Computed values

## Mg5O4Te [C2]
HSEsol results
net magnetic moment per formula unit: 0.00 μB

## FeO(OH) (ferric oxyhydroxide) [I41md]
r²SCAN+U results
net magnetic moment per formula unit: 0.00 μB